We ran PBEsol on Au2HgSiSTeSe2 (Cm) and found that its calculated density is 7.886 g/cm3, its ⟨dNN⟩ is 2.372 Å, its lattice parameter along the a axis is 8.783 Å, its unit-cell edge length c is 7.013 Å, its β (conventional cell) is 128.1 degrees and its average distance between Se and its 4 nearest neighbours is 2.628 Å.